Computed values

Crystal, Symmetry, Case, Functional, Remark, Work function [eV], measured
Li4Fe3CoAs4, Pban, (001) surface, r2SCAN meta-GGA, -, 2.93, -
CaCu4Zn4, I4/m, "(101) surface, 11.4 Å film", r²SCAN+D3(BJ), -, 4.21, -
Nb3B4, Immm, "(100)-oriented surface, slab thickness = 6.3 Å", r²SCAN+SOC, -, 4.11, Nb3B4 (Immm): work function 3.89 eV (298 K)
Pd2Cu, I4/mmm, "(101)-oriented surface, slab thickness = 13.2 Å", r2SCAN meta-GGA, -, 4.77, -
La2In, P-6m2, "(10-10)-oriented surface, top layer 2 La, then LaIn", r2SCAN meta-GGA, -, 2.83, -
Sr3Rh2Sn7, Cmmm, (151)-oriented surface, r2SCAN meta-GGA, -, 3.69, -
ZrTi2Sn2S10, -, "Bi substituting for S (next to 3 Ti) in a sheet, 1 in 30", r²SCAN+rVV10, doubtful, 5.52, -
Er2Fe3Al, R-3m, (0001)-oriented surface, r2SCAN meta-GGA, -, 3.16, -
MoBe12, I4/mmm, "(110)-oriented surface, top layer 2 Be, then 2 Be and 2 Be", r2SCAN meta-GGA, -, 5.25, -
CsCl-type LaTl, Pm-3m, "(110) surface, 8.3 Å film", r²SCAN+SOC, -, 3.29, -
CaBe2Ge2-type BaPt2As2, -, (110)-oriented surface, r2SCAN meta-GGA, -, 3.43, -
Ti4Ir2Co, R-3m, "(0001)-oriented surface, slab thickness = 13.8 Å", HISS, -, 3.17, -